DFT results

| Compound | Space group | Method | Unit cell volume (18 atoms) [Å³] |
|---|---|---|---|
| Zr₂VS₄Te₂ | Cm | rev-vdW-DF2 | 437.9 |